Nb2Mo in I4/mmm | r²SCAN | mean net atomic charge of Nb from Bader analysis 0.31 e | mean net atomic charge of Mo from Bader analysis -0.63 e
BiPd$_{6}$Fe in Fm$\bar{3}$m | r²SCAN | volume 15.8 A^3/atom
NiFe5O8 in R-3m, (01-12) surface, ending in Fe over NiFeO4 | r²SCAN | work function φ 3.90 eV
BiAg$_{6}$F$_{12}$ (010) in P$\bar{1}$, outermost layer half a layer of F, subsurface Ag, half a layer of F and Ag | r²SCAN | on-site magnetic moment μ of the outermost Ag atoms 0.49 μ_B
PdNi$_{3}$Co$_{2}$ in R$\bar{3}$m | HSE06 | calculated bandgap 0.00 eV
ordered BaSe$_{0.8}$S$_{0.2}$ in Immm, native S interstitial (S$_{\mathrm{i}}$) | DD-RSH-CAM | transition level (2+/0) above E$_{v}$ 0.47 eV | transition level (2+/0) below E$_{c}$ 3.02 eV | transition level (0/2-) above E$_{v}$ 3.02 eV | transition level (0/2-) below E$_{c}$ 0.47 eV
Ba5In4Te4Se7 in Imm2 | r2SCAN+rVV10 | conduction-band density-of-states effective mass 0.25 m₀ | conduction-band effective DOS at room temperature 3.1e+18 cm⁻³ | gap to the next-higher conduction band 0.16 eV | hole eff. mass 1.1 m₀ | hole DOS mass m$_{dh}$ 1.5 m₀ | effective density of states for holes at room temperature 4.6e+19 cm⁻³
AuPtZr$_{2}$ in P2$_{1}$/m | r²SCAN | color coordinate L* 77 | a* 0.00 | CIELAB b* (+ yellow, − blue) 8 | C* (CIELAB color) 8